Simulation summary

compound  symmetry  case  method  result
Tl2ThF6  P-62m  element: F  PET-MAD, harmonic, on a structure that the potential relaxed and DFT didn't  ratio of the lowest phonon gap's upper edge to its lower (1 if there is no gap) by a learned potential 1.19; zero-point energy by a learned potential 33.3 meV per atom; vibrational entropy at 298 K by a learned potential 329.4 J/(mol K); mean frequency of F's vibrations by a learned potential 233 cm⁻¹; mean force constant of F by a learned potential 71 N/m; root-mean-square displacement of F along one axis at 0 K by a learned potential 0.0705 Å
K2Ba2SCl4  Cm  -  PET-MAD, harmonic, on a structure that the potential relaxed and DFT didn't  ratio of the lowest phonon gap's upper edge to its lower (1 if there is no gap) by a learned potential 1; zero-point energy by a learned potential 22.5 meV per atom; vibrational entropy at 298 K by a learned potential 369.9 J/(mol K)
ScRuMoO6  P-421m  -  PET-MAD, harmonic, on a structure that the potential relaxed and DFT didn't  ratio of the lowest phonon gap's upper edge to its lower (1 if there is no gap) by a learned potential 1.03; zero-point energy by a learned potential 68.8 meV per atom; vibrational entropy at 298 K by a learned potential 154.8 J/(mol K)
K2CuAs  Cmcm  -  a learned potential, harmonic, on a structure that the potential relaxed and DFT didn't  ratio of the lowest phonon gap's upper edge to its lower (1 if there is no gap) by a learned potential 1.26; zero-point energy by a learned potential 22.3 meV per atom; vibrational entropy at 298 K by a learned potential 167.2 J/(mol K)
Al₇InYLu₇O₂₄  P1̄, No. 2  -  a learned potential, harmonic, on a structure that the potential relaxed and DFT didn't  ratio of the lowest phonon gap's upper edge to its lower (1 if there is no gap) by a learned potential 1.01; zero-point energy by a learned potential 73.6 meV per atom; vibrational entropy at 298 K by a learned potential 676 J/(mol K)
copper(II) tantalate (CuTa2O6)  P2₁/c, No. 14  element: Cu  a learned potential, harmonic, on a structure that the potential relaxed and DFT didn't  ratio of the lowest phonon gap's upper edge to its lower (1 if there is no gap) by a learned potential 1; zero-point energy by a learned potential 67.6 meV per atom; vibrational entropy at 298 K by a learned potential 181.8 J/(mol K); mean frequency of Cu's vibrations by a learned potential 190 cm⁻¹
HfAl₂S₅  I4̄m2, No. 119  -  PET-MAD, harmonic, on a structure that the potential relaxed and DFT didn't  ratio of the lowest phonon gap's upper edge to its lower (1 if there is no gap) by a learned potential 1; zero-point energy by a learned potential 46.7 meV per atom; vibrational entropy at 298 K by a learned potential 200.8 J/(mol K)
TiGaSc₂O₆  R3̄, No. 148  -  PET-MAD, harmonic, on a structure that the potential relaxed and DFT didn't  ratio of the lowest phonon gap's upper edge to its lower (1 if there is no gap) by a learned potential 1.02; zero-point energy by a learned potential 69.1 meV per atom; vibrational entropy at 298 K by a learned potential 169 J/(mol K)
Cu₂NiW  P3̄, No. 147  -  a learned potential, harmonic, on a structure that the potential relaxed and DFT didn't  ratio of the lowest phonon gap's upper edge to its lower (1 if there is no gap) by a learned potential 1.16; zero-point energy by a learned potential 32.3 meV per atom; vibrational entropy at 298 K by a learned potential 126.0 J/(mol K)
LuNbO3  Pbcm  -  PET-MAD, harmonic, on a structure that the potential relaxed and DFT didn't  ratio of the lowest phonon gap's upper edge to its lower (1 if there is no gap) by a learned potential 1; zero-point energy by a learned potential 64.1 meV per atom; vibrational entropy at 298 K by a learned potential 96.0 J/(mol K)
Zn2MnPd2O8  C2/m  -  a learned potential, harmonic, on a structure that the potential relaxed and DFT didn't  ratio of the lowest phonon gap's upper edge to its lower (1 if there is no gap) by a learned potential 1.06; zero-point energy by a learned potential 73.8 meV per atom; vibrational entropy at 298 K by a learned potential 218 J/(mol K)
MgCu₂Y₂S₅  Cmcm, No. 63  -  PET-MAD, harmonic, on a structure that the potential relaxed and DFT didn't  ratio of the lowest phonon gap's upper edge to its lower (1 if there is no gap) by a learned potential 1; zero-point energy by a learned potential 36.2 meV per atom; vibrational entropy at 298 K by a learned potential 305 J/(mol K)